Computed values

* LaAcMo2N6 in Pc: r2SCAN+D4 conventional cell volume (Z = 2) 266.0 Å³
* AlRhO2 in R-3m: r²SCAN volume of the unit cell (hexagonal axes, Z = 3) 120.6 Å³
* KCaCeSbO6 in R3: r2SCAN+rVV10 unit cell volume (hexagonal axes) 424.2 Å³, number of formula units Z 3
* nickel(II) metavanadate (NiV2O6) in P-1: r2SCAN+U unit cell volume (Z = 3) 293.5 Å³
* LiLaTa2O7 in I-4m2: r²SCAN unit-cell volume 297.0 Å³, number of formula units Z 2, volume per atom 13.50 Å³
* ordered NbW0.5Mo0.5Se4 in Pmm2: r2SCAN+D3(BJ) volume of the unit cell 254.5 Å³, number of atoms in the cell 12, volume per atom 21.21 Å³
* Na7Cu2Cl11 in P-1: r²SCAN volume of the conventional unit cell 479.8 Å³, number of formula units Z 1
* ZrTaAlC in P-6m2: GGA-PBE unit cell volume (Z = 4) 251.7 Å³
* ZrTi2Ag in P4/mmm: MS-B86bl conventional cell volume 74.74 Å³, number of atoms in the cell 4, volume per atom 18.69 Å³
* Ni7Cu in Fm-3m: r²SCAN volume of the conventional unit cell (32 atoms) 339.3 Å³, volume per atom 10.60 Å³
* YSbI6 in R3: PBE+D3(BJ) cell volume V (hexagonal axes) 982.3 Å³, number of atoms in the cell 24, volume per atom 40.93 Å³
* TlSe-type InGaSe2: r²SCAN cell volume V 412.9 Å³, number of formula units Z 4
* Y2CuAu in Fm-3m: rSCAN cell volume V (16 atoms) 351.5 Å³, volume per atom 21.97 Å³
* GeSiN2O in Cm: GGA-PBE unit-cell volume (20 atoms) 262.0 Å³
* chromous orthosilicate (Cr2SiO4) in Fddd: rev-vdW-DF2 volume of the unit cell 608.2 Å³, number of atoms in the cell 56
* cubic caesium lithium molybdate: GGA-PBEsol conventional cell volume 594.9 Å³, number of formula units Z 4, volume per atom 21.25 Å³
* Sn2Ge2SeTe3 in Cm: GGA-PBEsol cell volume V 442.3 Å³, number of formula units Z 2
* Ni2AuAgPb4 in P2/m: r²SCAN unit cell volume (8 atoms) 173.9 Å³, volume per atom 21.74 Å³
* CuGaCl4 in I-4: PET-OMat-S (machine-learned potential) cell volume 334.7 Å³, number of atoms in the cell 12, volume per atom 27.89 Å³
* Cs2CrS3 in Cmce: r2SCAN+rVV10 unit cell volume 1561 Å³, number of atoms in the cell 48
* SrSnP2O8 in C2/m: mBEEF unit cell volume (24 atoms) 326.3 Å³
* Al3P2As in P-3m1: r²SCAN unit cell volume 100.4 Å³, number of atoms in the cell 6, volume per atom 16.74 Å³
* Ba4CoO6 in R-3c: r²SCAN conventional cell volume (hexagonal axes) 1105 Å³, number of atoms in the cell 66
* LiH2OCl in Cmcm: GGA-PBEsol cell volume (Z = 8) 428.9 Å³
* C12H24P2Te2 in P-1: PET-OMAD-S+D3(BJ) (machine-learned potential) (remark: doubtful: the cells may differ in a second way, such as a distortion that only some of them made, so their differences needn't come from the stated change) conventional cell volume (Z = 1) 375.3 Å³
* Be3Hg5S6Se2 in P3m1: r²SCAN volume of the unit cell 353.3 Å³, number of atoms in the cell 16
* scheelite-type barium molybdate(VI): r²SCAN volume of the conventional unit cell (Z = 4) 402.2 Å³
* LaNbO in P21/m: r²SCAN cell volume V (78 atoms) 1384 Å³
* δ-tantalum(III) nitride: vdW-DF3-opt2 volume of the unit cell (8 atoms) 85.04 Å³
* Cd2PdCuP2 in P-6m2: GGA-PBEsol conventional cell volume (Z = 1) 102.6 Å³
* Cd2Pb2ZnSe5 in R3m: r²SCAN volume of the unit cell (hexagonal axes, 30 atoms) 928.4 Å³
* Freon 13 (CClF3) in Cmc21: rev-vdW-DF2 cell volume (20 atoms) 330.2 Å³